Computed values

* BaZnOTe (P6_3mc): PBEsol, with the gap widened to HSE06's electronic permittivity with the gap widened to HSE06's 5.5, static permittivity with the gap widened to HSE06's 12.4
* Li2Si2O5 (Ccc2): PBEsol, with the gap widened to HSE06's electronic permittivity with the gap widened to HSE06's 2.3, static permittivity with the gap widened to HSE06's 5.0